DFT results

Crystal & Symmetry & Case & Functional & Result & expt. \\
\hline
cubic RhPdP & F-43m & - & DFT-r2SCAN & absorption cross section per unit volume of a small sphere in water from 400 to 700 nm 21 μm²/μm³; absorption cross section per unit volume of a small sphere in water from 700 to 1350 nm 6.4 μm²/μm³ & - \\
hexagonal AlN(10-10)/trigonal Ce$_2$N$_2$Se(01-11) heterojunction & - & - & r2SCAN+rVV10 with HSE06 band edges & VBO (AlN − Ce$_2$N$_2$Se) -1.94 eV; CBO (AlN − Ce$_2$N$_2$Se) 1.83 eV & - \\
tetragonal Ta$_2$Ni(211) on monoclinic AlGa$_3$N$_4$(010) [wurtzite (11-20)] & - & - & r2SCAN+rVV10 & shortest interfacial contact distance 1.89 Å; dipole-induced potential shift at the interface 0.388 eV & - \\
monticellite (calcium magnesium orthosilicate) & Pnma & at T = 300 K & DFT-r2SCAN & phonon thermal conductivity 6.8 W m-1 K-1; κ$_{lat}$ without phonon-isotope scattering 7.0 W m-1 K-1; lattice thermal conductivity at a crystallite size of 100 nm 4.9 W m-1 K-1; phononic thermal diffusivity 2.9 mm²/s; ρc_v 2.37 MJ/(m³ K); heat-capacity-weighted anharmonic linewidth-to-frequency ratio in percent 1.5 & thermal conductivity = 3.18 W/(m K) (monticellite, 298 K) \\